Calculated properties

PdB3 (P-6m2)
functional: LDA
unit cell volume (Z = 1): 33.54 Å³

Pd₂Te (Pnma, no. 62)
functional: r2SCAN
cell volume: 228.5 Å³
number of formula units Z: 4
volume per atom: 19.04 Å³

CaRhIrGa₂ (I4̄m2, no. 119)
functional: r2SCAN
volume of the unit cell (10 atoms): 181.3 Å³

KPdF₃ (Pm3̄m, no. 221)
functional: PBEsol
unit cell volume: 75.49 Å³
number of atoms in the cell: 5
volume per atom: 15.10 Å³